- tetragonal MgRhGe (P4/nmm): r2SCAN meta-GGA volume of the conventional unit cell (Z = 2) 101.6 Å³, volume per atom 16.94 Å³